{"formula": "NdZn3", "sg": "Pnma", "xc": "r²SCAN", "bulk elastic modulus [GPa]": 70}
{"formula": "CsRbSnCl6", "sg": "P312", "xc": "r2SCAN+rVV10", "enthalpy of formation [eV per atom]": -1.74}